[AM05] Pt4GeSi3 (space group Cmc21): unit cell volume = 484.0 Å³, number of formula units Z = 4, volume per atom = 15.13 Å³
[HSE06 hybrid DFT] InGa3Al4Sb8 (space group R3m): volume of the unit cell (hexagonal axes) = 1434 Å³, number of formula units Z = 3, volume per atom = 29.87 Å³
[r2SCAN meta-GGA] CdHgS2 (space group P-4m2): unit cell volume (4 atoms) = 103.2 Å³
[DFT (PBEsol)] Ba6Mo3O14 (space group P3): cell volume V (23 atoms) = 403.2 Å³, volume per atom = 17.53 Å³
[r2SCAN meta-GGA] ThMgIn (space group P-62m): volume of the conventional unit cell = 244.1 Å³, number of atoms in the cell = 9
[DFT-LDA] Zr2AlC (space group R-3m): cell volume V (hexagonal axes, Z = 3) = 197.7 Å³
[HSE06 hybrid DFT] Mg2SnSiN4 (space group I-42m): unit cell volume = 191.8 Å³, number of atoms in the cell = 16
[SevenNet-0 (machine-learned potential)] Sn3SeTe2 (space group I4/mmm): unit cell volume (12 atoms) = 376.1 Å³
[r2SCAN meta-GGA] Pt3B (space group Cm): unit cell volume = 217.4 Å³, number of atoms in the cell = 16
[r2SCAN+rVV10] Ca3Ag3AsP2 (space group P-62m): volume of the conventional unit cell (9 atoms) = 181.6 Å³, volume per atom = 20.18 Å³
[r2SCAN meta-GGA] Ti2In2N (space group R-3m): unit cell volume (hexagonal axes) = 247.2 Å³, number of atoms in the cell = 15
[r2SCAN meta-GGA] calcio-olivine (Ca2SiO4): volume of the conventional unit cell (28 atoms) = 386.6 Å³, volume per atom = 13.81 Å³